Cu, at 16 GPa
functional: DFT (r2SCAN)
electron-phonon mass enhancement parameter λ: 0.107
electron mean free path at 300 K: 46.99 nm
experiment: Cu (Fm-3m) at ambient pressure: electron–phonon coupling constant = 0.08 (femtosecond pump-probe reflectivity)